Computed values

Formula; Space group; System; Functional; Remark; Result
EuCdSn; P63mc; (10-10) surface, 4.2 Å film; GGA-PBEsol; -; "spin polarisation near the Fermi level 69.32 %; largest spin moment on one atom 6.910 μB"
Na2PbNpCl8; P2/m; -; HSE06 hybrid DFT; -; theoretical band gap 2.1 eV
Co2NiIrGa4; R-3m; -; r2SCAN meta-GGA; metallic, and in good metals electrons carry most of the heat; "bulk over shear modulus 2.56; longitudinal sound speed 5.09 km/s; transverse sound speed 2.58 km/s; mean sound speed 2.89 km/s; Debye temperature 370 K; minimum lattice thermal conductivity 1.1 W/(m K)"
LaAl3SiC4; I4/m; neutral Al vacancy, in the aluminum-rich limit; r2SCAN meta-GGA; -; formation energy 4.2 eV
hexagonal carbon (0001) deposited on barium nickelate (10-10); -; -; r2SCAN+rVV10 with HSE06 band edges; this method failed a lab check: a barrier's change between two metals on one substrate; "electron barrier 1.75 eV; hole barrier 1.45 eV"
orthorhombic inverse perovskite Sr3SiO; -; temperature: 600 K; r2SCAN+rVV10; -; "lattice thermal conductivity (a) 1.4 W/(m K); lattice thermal conductivity (b) 1.4 W/(m K); lattice thermal conductivity (c) 1.5 W/(m K)"
gallium (010) on top of rock salt-structured potassium bromide (110); -; -; r2SCAN+rVV10; -; spacing 2.50 Å
OsSi4P4; P1; uniaxial [010] strain of -3%; r2SCAN meta-GGA; -; "energy relative to the unstrained cell 11.26 meV/atom; uniaxial stress, positive in tension -7.112 GPa"
RbNaCd3O4; Cm; -; r2SCAN meta-GGA; -; "hole mass (along b) 1.0 m_e; hole mass (at 10° from a) 12 m_e; hole mass (at 10° from the normal to the ab plane) 26 m_e"
Mg8Hg7RuSe8S7Cl; Cm; -; r2SCAN+rVV10; -; volume 26 Å³/atom
Pd2ZnAl4; P4/mmm; -; r2SCAN meta-GGA; -; states at the Fermi level 0.24 per eV per atom
Ra4SiI4; C2/m; -; r2SCAN+rVV10; -; "field gradient Vzz (Si) -0.80 ×10²¹ V/m²; field gradient's asymmetry (Si) 0.32"
ordered GaP0.25As0.25Sb0.5; Amm2; pressure: 1 GPa; MACE-MPA-0 (machine-learned potential); -; "shear modulus (Hill average) 29.82 GPa; Young's modulus (Hill average) 76.68 GPa; Poisson's ratio (Hill average) 0.286; longitudinal speed of sound in a polycrystal 4.398 km/s; transverse speed of sound in a polycrystal 2.409 km/s; elastic Debye temperature 272.1 K"
SrAg2GaGe; I4mm; -; r2SCAN meta-GGA; -; "absorption of a small sphere in water (400 to 700 nm) 21 μm²/μm³; absorption of a small sphere in water (700 to 1350 nm) 7.4 μm²/μm³"
GdAl3(BO3)4; C2; -; r2SCAN meta-GGA; -; "energy above hull 0.0 meV/atom; cohesive energy 6.75 eV/atom; density 4.33 g/cm³"
Rb2Cu2US4; C2/m; -; HSE06 hybrid DFT; -; theoretical band gap 2.2 eV
BaNb2F11; Ibam; -; r2SCAN meta-GGA; "has imaginary modes; may be too low, without LO-TO splitting"; highest phonon frequency 677 cm-1
TiSn9O20; C2/m; temperature: 300 K; r2SCAN meta-GGA; -; "lattice thermal conductivity (a) 26 W/(m K); lattice thermal conductivity (b) 23 W/(m K); lattice thermal conductivity (c) 22 W/(m K)"
LaCoAl; C2/m; -; r2SCAN meta-GGA; -; formation energy -0.3 eV/atom
RhSbS3; Pnma; -; r2SCAN meta-GGA; -; "electrons per atom (filled shells, Rh 4d) 7.8; band centre from the valence band top (filled shells, Rh 4d) -2.78 eV; electrons per atom (filled shells, Sb 5s) 1.8; band centre from the valence band top (filled shells, Sb 5s) -8.71 eV; electrons per atom (filled shells, Sb 5p) 2.4; electrons per atom (filled shells, S 3p) 4.5"
BeSiP2; I-42d; interstitial Si; HSE06 hybrid DFT; -; "transition level above valence band (+2/0) 1.21 eV; transition level below conduction band (+2/0) 0.66 eV; transition level above valence band (0/-2) 1.75 eV; transition level below conduction band (0/-2) 0.13 eV"
La4SbTe7; P-4m2; -; rMS-RPBEl; doubtful; density of states within about 0.4 eV of the Fermi level 0.192 states/eV per atom
Ga5As3S3; Pmm2; H interstitial defect, in the growth regime where the defect forms most readily; r2SCAN with HSE06 band edges; -; "formation energy with Fermi level at valence band top (charge +1) 0.00 eV; formation energy with Fermi level at valence band top (charge -1) 2.94 eV"
ordered LiIn0.5Ga0.5Se2; I-4; -; HSE06 hybrid DFT; -; theoretical smallest direct gap 2.849 eV
tin monoxide (001) on a copper aluminum ditelluride (001) substrate; -; -; r2SCAN+rVV10; -; "work of separation 0.14 J/m²; shortest distance across 3.89 Å; interface dipole -0.53 eV"
Cu2Au3; C2/m; -; r2SCAN meta-GGA; -; "absorption of a small sphere in water (400 to 700 nm) 29 μm²/μm³; absorption of a small sphere in water (700 to 1350 nm) 1.7 μm²/μm³"
Y2NbVO8; I-4m2; -; DD-r2SCANH; -; theoretical band gap 5.9 eV
Lu2Sn2O7; Fd-3m; H interstitial defect; r2SCAN with HSE06 band edges; -; "transition level above valence band (+1/-1) 3.37 eV; transition level below conduction band (+1/-1) 1.04 eV"
La2Ag2Sn; P4/mbm; -; r2SCAN meta-GGA; -; "plasma frequency 3.15 eV; rms Fermi velocity 4.15 ×10⁵ m/s; resistivity times mean free path 21.6 ×10⁻¹⁶ Ω m²; lowest plasma frequency 2.88 eV; highest plasma frequency 3.28 eV; resistivity times mean free path along best axis 20.2 ×10⁻¹⁶ Ω m²"
MgCd2P2; P-3m1; -; r2SCAN meta-GGA; -; "energy above hull 59 meV/atom; cohesive energy 2.44 eV/atom; density 5.02 g/cm³"
VZrPtS6; P3m1; on the lattice of HfZrPtS6; rev-vdW-DF2; -; net magnetic moment 0.1 μB/atom
Li5MgZnAs3; P3m1; bands: r2scan, direction: fastest, kelvin: 300, field: 100, length: 50; Monte Carlo on r2SCAN's valleys; -; electron mobility along the field by Monte Carlo 180 cm²/(V s)